1. TiSr₄Ba₂O₈ [I4/mmm, No. 139]: PBEsol photon energy at which the absorption coefficient reaches 10 μm⁻¹ 3.338 eV, spectral reflectance at 589 nm 14.21 %, refractive index at 589 nm 2.210, k at 589 nm 0.000, refractive index at 193 nm 2.127, k at 193 nm 0.741
2. TiSHCl [R3m, No. 160]: HSE06+D3 photon energy at which the absorption coefficient reaches 10 μm⁻¹ 2.387 eV, spectral reflectance at 589 nm 26.97 %, refractive index at 589 nm 3.161, k at 589 nm 0.004, refractive index at 193 nm 1.512, k at 193 nm 1.934